Simulation summary

r2SCAN+U gives BaCuFeF7 [C2] an electron mass (along b) of 25 m_e and an electron mass (along c) of 26 m_e. r2SCAN+rVV10 predicts that Ba2Se3 [C2/m] has an electron mass (at 4° from [101]) of 0.14 m_e, an electron mass (at 15° from [10−1]) of 1.2 m_e and an electron mass (along b) of 5.8 m_e. r2SCAN gives AcAlV2O8 [P-3m1] an electron mass (in the ab plane) of 4.6 m_e and an electron mass (along c) of 9.5 m_e. r2SCAN+rVV10 predicts that RbMg4As2P [P4/mmm] has an electron mass (in the ab plane) of 0.34 m_e and an electron mass (along c) of 0.56 m_e.